DFT results

| Crystal | Space group | Method | Remark | net magnetic moment μ [μB per atom] |
|---|---|---|---|---|
| V3Cr13 intermetallic | #221 | DFT (PBE) | - | 0.00 |
| CrOF | #29 | r2SCAN+rVV10 | - | 0.00 |
| Cu3TaTe4 | P-43m | r2SCAN meta-GGA | - | 0.00 |
| Mg(CO2)(SO4) | #44 | r2SCAN meta-GGA | - | 0.00 |
| Li3FeSe2I2 | #115 | HSE06 hybrid DFT | - | 0.00 |
| CdNpO4 | Cmmm | r2SCAN meta-GGA | - | 0.00 |
| NaInBi2 intermetallic | #123 | r2SCAN meta-GGA | - | 0.00 |
| ScCI | #12 | r2SCAN+rVV10 | - | 0.00 |
| sodium uranium titanium oxide Na2UTiO6 | #14 | r2SCAN meta-GGA | - | 0.00 |
| FeAsO4 | I-4 | r2SCAN+U | - | 0.00 |
| K2GeAs2 | #72 | r2SCAN+rVV10 | - | 0.00 |
| Li3Y2AgSi4 | P-4m2 | r2SCAN meta-GGA | - | 0.00 |
| thorium beryllium silicide ThBeSi | #109 | DFT (PBEsol) | - | 0.00 |
| Ca2Bi intermetallic | #139 | r2SCAN meta-GGA | - | 0.00 |
| BaCa2Bi2 | P-3m1 | r2SCANh | - | 0.00 |
| Na2RuIrO6 | R-3 | r2SCAN+rVV10 | - | 0.00 |
| SbSeBr | Pnma | optB86b-vdW | - | 0.00 |
| CaSiH6 | #216 | r2SCAN+rVV10 | - | 0.00 |
| ordered TiW0.5Mo1.5Re2 | #166 | r2SCAN meta-GGA | - | 0.00 |
| Sr3Cu2(CN2)N2 | C2 | r2SCAN meta-GGA | - | 0.00 |
| cobalt gallium germanide Co2Ga2Ge | #116 | r2SCAN meta-GGA | - | 0.01 |
| europium sulfide EuS2 | #140 | r2SCAN+rVV10 | the magnetic order is undecided | 2.33 |
| Cu2Cr2O7Cl2 | #5 | r2SCAN meta-GGA | - | 0.00 |
| mercury lead phosphide HgPb2P2 | #164 | r2SCAN+rVV10 | - | 0.00 |